First-principles data

According to r²SCAN+U, Ba2MoO6Y in P21/c has an electron effective mass along [010] of 0.59 m₀, an electron mass parallel to the a-axis of 0.60 m₀ and an out-of-plane (⊥ ab) electron effective mass m* of 6.2 m₀.
According to DFT (PBEsol), Ag2CaS4Si in Pmn21 (ε_biax = +3% in the (001) plane, all other strains zero) has an onset of the high-absorption region (α ≥ 10/μm) of 2.997 eV, a reflectance R at λ = 589 nm of 23.46 %, an optical constant n at 589 nm of 2.876, an extinction coefficient k at 589 nm of 0.088, an optical constant n at 193 nm of 2.016 and an extinction coefficient k at 193 nm of 1.434.
At the r2SCAN meta-GGA level, HgNbRh2 in I4/mmm (-2% isotropic strain within the (001) plane) shows a unit cell dimension a of 4.063 Å, a lattice parameter c of 7.600 Å, a mass per unit volume of 13.22 g/cm^3, an average nearest-neighbor distance ⟨d_NN⟩ of 2.782 Å, a smallest first-neighbour distance of niobium of 2.782 Å and a largest Nb–ligand distance in the first coordination shell of 2.873 Å.
At the r2SCAN meta-GGA level, a (010)-oriented orthorhombic indium(III) tungstate surface (4 O termination above W and 2 W) shows a filled surface-state position with respect to the VB maximum of 2.56 eV and an average surface stress (f_xx + f_yy)/2 (positive in tension) of 0.3 N/m.